Computed values

Within PBE+D3(BJ), SnZnSSe in P3m1 is found to have a unit-cell volume of 107.8 Å³ and a number of atoms in the cell of 4.
rhombohedral lanthanum tungsten nitride was studied in r2SCAN+D4, where its volume of the unit cell (hexagonal axes, 30 atoms) equals 385.8 Å³.
cubic BAs in F-43m was studied in PET-OMAD-S (machine-learned potential), where its unit cell volume (Z = 4) equals 109.1 Å³.
Within GFN1-xTB (tight binding), zinc-blende gallium(III) arsenide is found to have a unit-cell volume (Z = 4) of 192.7 Å³ and a volume per atom of 24.09 Å³.
HgLi2Se2 in I4/mmm was studied in LDA, where its cell volume V equals 224.3 Å³ and its number of atoms in the cell equals 10.
Sb4Se4BrCl3 in Cm was studied in r2SCAN+D3(BJ)-ATM, where its conventional cell volume equals 691.6 Å³, its number of formula units Z equals 2 and its volume per atom equals 28.82 Å³.
NbTa2Si6 in C222 was studied in PBEsol, where its volume of the unit cell (18 atoms) equals 258.1 Å³.
Within r2SCAN+rVV10, NbMgSe3 in P-1 is found to have a volume of the unit cell (Z = 4) of 449.0 Å³ and a volume per atom of 22.45 Å³.
Within r2SCAN+rVV10, lead(II) telluride in Cm is found to have a unit cell volume of 422.4 Å³ and a number of formula units Z of 6.
Within r2SCAN, Cd2SSe in P3m1 is found to have a volume of the unit cell of 108.6 Å³ and a number of formula units Z of 1.
BeCAs2 in I-42d was studied in LDA, where its conventional cell volume equals 472.6 Å³ and its number of formula units Z equals 8.
Sn2Ge2SSe3 in R-3m was studied in SCAN, where its volume of the conventional unit cell (hexagonal axes) equals 572.2 Å³ and its number of atoms in the cell equals 24.
GaIn2Sc3N6 in P3m1 was studied in LDA, where its cell volume V (Z = 1) equals 164.4 Å³.
Sn4Pt in Ccce was studied in PBEsol, where its cell volume V equals 469.4 Å³ and its number of formula units Z equals 4.
NbIn8S in P-3m1 was studied in r2SCAN, where its unit-cell volume equals 495.8 Å³ and its number of atoms in the cell equals 20.
hafnium tungstate in C2/m was studied in PET-MAD-S 1.6+D3(BJ) (machine-learned potential) (remark: doubtful: it relaxed to a cell whose proportions differ from the given one's by over 8%), where its unit-cell volume equals 325.3 Å³, its number of atoms in the cell equals 22 and its volume per atom equals 14.79 Å³.
Within PET-OMat-S (machine-learned potential), CuBS2 in I-42d is found to have a unit cell volume (16 atoms) of 227.2 Å³.
Within PBEsol, YLa3O6 in Pm is found to have a unit-cell volume of 152.9 Å³ and a number of formula units Z of 1.
FeW2B2 in Immm was studied in r2SCAN, where its unit cell volume (Z = 2) equals 103.2 Å³.
CuMo2Ti in P4mm was studied in LAK, where its volume of the unit cell equals 62.02 Å³ and its number of formula units Z equals 1.
CuAu-I-type Ga2SbAs was studied in r2SCAN+D3(BJ), where its unit cell volume equals 101.5 Å³ and its number of formula units Z equals 1.
Fe3Al2Si3 in P-1 was studied in r2SCAN+rVV10, where its unit cell volume (16 atoms) equals 190.4 Å³.
Cu9AcLi2 in P4/mbm was studied in r2SCAN, where its cell volume equals 348.5 Å³ and its number of atoms in the cell equals 24.
Within PBEsol, β-NiMn is found to have a unit cell volume of 23.75 Å³ and a number of atoms in the cell of 2.
Within r2SCAN, AgLiNi4Zr4 in P4/mnc is found to have a volume of the conventional unit cell of 330.6 Å³, a number of formula units Z of 2 and a volume per atom of 16.53 Å³.
Within N12, BaSrMo2O8 in Pm is found to have a unit-cell volume of 196.3 Å³, a number of formula units Z of 1 and a volume per atom of 16.36 Å³.
Cu3NiBa2Si2 in P3m1 was studied in MACE-MPA-0 (machine-learned potential), where its conventional cell volume equals 173.7 Å³ and its number of formula units Z equals 1.
PtKSb2 in R3m was studied in r2SCAN+rVV10, where its unit-cell volume (hexagonal axes) equals 342.1 Å³ and its number of atoms in the cell equals 12.
Within r2SCAN+rVV10, PtO5S in P2_1/c is found to have a unit cell volume (28 atoms) of 334.9 Å³ and a volume per atom of 11.96 Å³.
Within SevenNet-0 (machine-learned potential), V2RuIrRh8 in C2/m is found to have a conventional cell volume of 337.7 Å³ and a number of formula units Z of 2.
Within PET-OMat-S (machine-learned potential), Al5PSb4 in R3m is found to have a volume of the conventional unit cell (hexagonal axes) of 847.0 Å³ and a number of formula units Z of 3.
Within r2SCANh, NdNOF4 in P21/m is found to have a volume of the unit cell (14 atoms) of 189.0 Å³.